At the r²SCAN+rVV10 level, 1T-ZrSe2 [P-3m1] shows a unit cell volume of 76.86 Å³, a number of atoms in the cell of 3 and a volume per atom of 25.62 Å³.